DFT results

compound & symmetry & system & method & result \\
\hline
orthorhombic CoH5La & Immm, No. 71 & at p = 4 GPa & r²SCAN & density of states within about 0.2 eV of the Fermi energy 0.099 states/eV per atom \\
tetragonal AsLaPRu2 & I4mm, No. 107 & - & WC & density of states within about 0.2 eV of the Fermi energy 0.557 states/eV per atom \\
rhombohedral Pt3Ru2 & R-3m, No. 166 & - & r²SCAN & density of states within about 0.2 eV of the Fermi energy 1.003 states/eV per atom \\
monoclinic PtS4Ta & P2/m, No. 10 & at p = 0.5 GPa & HSE06+D3(BJ) & density of states within about 0.2 eV of the Fermi energy 0.430 states/eV per atom \\
trigonal BaGa2Pt2Sr(11-20) surface & P-3m1, No. 164 & 10.9 Å thick film & GGA-PBEsol & density of states within about 0.2 eV of the Fermi energy 0.544 states/eV per atom \\
orthorhombic CuHfPd2(100) surface & Pmmn, No. 59 & 9.1 Å thick film & r2SCAN+SOC & density of states within about 0.2 eV of the Fermi energy 0.486 states/eV per atom \\
rhombohedral Se3Sr4 & R-3m, No. 166 & - & BEEF-vdW & density of states within about 0.2 eV of the Fermi energy 0.217 states/eV per atom \\
tetragonal EuIrPb & P4/nmm, No. 129 & at p = 4 GPa & LDA & density of states within about 0.2 eV of the Fermi energy 1.769 states/eV per atom; degree of spin polarisation around EF 65.94 %; maximum atom-resolved spin moment 6.601 μB \\
rhombohedral Hf3PdPtZr3 & R3, No. 146 & - & optPBE-vdW & density of states within about 0.2 eV of the Fermi energy 1.195 states/eV per atom \\
VNiC & P-62m & - & LDA & density of states within about 0.2 eV of the Fermi energy 0.895 states/eV per atom; maximum atom-resolved spin moment 0.000 μB \\
cubic CoLaZn3 & Pm-3m, No. 221 & at p = 15 GPa & LDA & density of states within about 0.2 eV of the Fermi energy 0.760 states/eV per atom; maximum atom-resolved spin moment 0.000 μB \\
Ir3AgCu2 & P3m1 & +1% biaxial strain in the (10-10) plane, other dimensions held & r2SCAN-L & density of states within about 0.2 eV of the Fermi energy 0.855 states/eV per atom \\
tetragonal Cu4GaY5 & P4/mmm, No. 123 & +2.4% uniaxial deformation along [001] & r²SCAN & density of states within about 0.2 eV of the Fermi energy 0.601 states/eV per atom; uniaxial stress (tension positive) 2.378 GPa \\
cubic InNi3(311) surface & Pm-3m, No. 221 & 6.7 Å thick film & r²SCAN & density of states within about 0.2 eV of the Fermi energy 0.814 states/eV per atom; degree of spin polarisation around EF -50.90 %; maximum atom-resolved spin moment 0.686 μB \\
trigonal Bi2CoO6 & P-31m, No. 162 & - & PBEsol+SOC & density of states within about 0.2 eV of the Fermi energy 0.373 states/eV per atom; maximum atom-resolved spin moment 2.610 μB; maximum absolute local orbital moment 0.159 μB \\
rhombohedral GeSn & R-3m, No. 166 & at p = 1 GPa & LDA & density of states within about 0.2 eV of the Fermi energy 0.175 states/eV per atom; mean magnitude of the group velocity on the Fermi surface 5.164 10⁵ m/s \\